Computed values

- BaCuCrS3 in P21/m: r²SCAN+rVV10 (remark: other calculations of this phase find no net moment) magnetic moment per formula unit 3.0 μB
- ZrCr47C48 in P-62m, no. 189: r²SCAN net moment 0.00 μB per formula unit